Task: estimate the r2SCAN with spin–orbit coupling result for MnCr2F8 (space group No. 121).
Answer: magneto-crystalline anisotropy energy density K_MCA 0.15 MJ/m³, magnetic anisotropy ΔE 0.038 meV per magnetic atom and spin magnetization μ₀M 1.04 T

Task: estimate the r2SCAN meta-GGA result for Cs6PoO6 (space group R-3).
Answer: electric field gradient Vzz at Cs -20.3 ×10²¹ V/m², Cs-site field-gradient asymmetry parameter 0.53, abs(CQ) for Cs 1.68 MHz, highest Cs NQR frequency 0.350 MHz, electric field gradient Vzz at Po 0.40 ×10²¹ V/m² and Po-site field-gradient asymmetry parameter 0.00

Task: estimate the r2SCAN+rVV10 result for the (100) surface of PdPS (space group Pbcn) (ending in S over Pd).
Answer: isotropic surface stress f (tensile positive) 0.2 N/m

Q: What does HSE06 hybrid DFT give for oxygen-site hydrogen (H_O) in α-quartz SiO2 (space group No. 154)?
A: The zero-phonon line energy E_ZPL for capture of a hole by the defect with charge 0 is 5.01 eV, the Franck–Condon shift for hole capture at charge 0 is 1.47 eV, the average phonon energy ⟨ħω⟩ for hole trapping at a defect of charge 0 is 84 meV, the ΔEb (classical, nonradiative hole capture, q = 0) is 2.14 eV, the free-to-bound emission peak (radiative hole capture, initial q = 0) is 3.54 eV and the PL FWHM (300 K, hole capture, initial charge 0) is 0.86 eV.

Q: What does r2SCAN meta-GGA give for HfMn4B2 (space group No. 65)?
A: The shortest B–B bond length is 1.78 Å, the Mn–B nearest-neighbor distance is 2.22 Å and the Hf–B nearest-neighbor distance is 2.62 Å.

Q: What does r2SCAN+rVV10 give for a film of β-Lu2Si2O7 (010) on orthorhombic ThS2 (001)?
A: The ideal work of separation is 1.31 J/m², the shortest distance across the interface is 2.21 Å and the interface dipole potential is -1.53 eV.

Task: estimate the r2SCAN meta-GGA result for LaPdPtIn2 (space group No. 129).
Answer: Pt–In nearest-neighbor distance 2.62 Å, Pd–In nearest-neighbor distance 2.65 Å and La–Pt nearest-neighbor distance 3.48 Å

Task: estimate the r2SCAN+rVV10 result for molybdenum-site tungsten (W_Mo) (next to 4 S and 2 Se) in Mo3ReS4Se4 (space group No. 44) (1 of 6 replaced) (remark: doubtful: the average over energy may be far from the value at the Fermi level itself, and can even change the other way).
Answer: density of states N(E) averaged over approximately EF ± 0.4 eV 0.225 states/eV per atom

Task: estimate the r2SCAN meta-GGA result for Na3SiS3 (space group P21/c).
Answer: electric field gradient Vzz at Si -2.95 ×10²¹ V/m² and Si-site field-gradient asymmetry parameter 0.15

When Al6C3N2 (R-3m) is measured, the density is 3.04 g/cm³.
Q: What does r2SCAN meta-GGA give for Al6C3N2 (space group R-3m)?
A: The calculated density is 3.15 g/cc, the ΔE vs. competing phases is 58 meV atom⁻¹ and the E_coh per atom is 5.58 eV/atom.

Task: estimate the r2SCAN meta-GGA result for Pd4PtZn3 (space group No. 47).
Answer: unscreened Drude plasma energy 5.36 eV, lowest principal unscreened plasma frequency 4.66 eV, quasi-static Q_LSPR (−ε1/ε2) at 633 nm 0.38, solar absorptance of an opaque sample 35 %, light transmittance τv of a 10 nm layer 24 % and spectral width of the hyperbolic regime 0.00 eV

Task: estimate the r2SCAN meta-GGA result for KCm(NH2)4 (space group No. 15).
Answer: hole effective mass at 10° from the a axis 4.7 m_0, m*h,b 11 m_0 and valence-band hole effective mass at an angle of 10° to the reciprocal axis c* 19 m_0

Task: estimate the r2SCAN0 result for ZrSi2O6 (space group No. 21) (at a pressure of 5 GPa).
Answer: computed min. direct gap 8.022 eV

Q: What does r2SCAN meta-GGA give for Hg2Zn2SeTe3 (space group No. 115)?
A: The wavenumber of the lowest-lying optical phonon at the Brillouin zone centre (negative if imaginary) is 13.09 1/cm.

Task: estimate the r2SCAN meta-GGA result for YAlGeO5 (space group Pbam) (+4.5% biaxial strain in the (010) plane, other dimensions held).
Answer: computed min. direct gap 4.183 eV

Q: What does r2SCAN meta-GGA give for Ag2CuAl2(10-11) (space group No. 166) (film 4.9 angstroms in thickness)?
A: The computed Eg is 0.00 eV.